Simulation summary

[DFT-HSE06] BaZnF4 in Cmc21, Ba 3d5/2 core level: EB referred to the valence-band maximum (VBM) = 772.46 eV
[DFT-r2SCAN] monoclinic Cs4O4Sn in P21/c, Cs 3d core level, reference: caesium, in space group 229: EB referred to the valence-band maximum (VBM) = 723.83 eV, binding energy shift ΔEB = -2.77 eV, initial-state CLS = -3.93 eV, final-state screening contribution to the chemical shift = 1.16 eV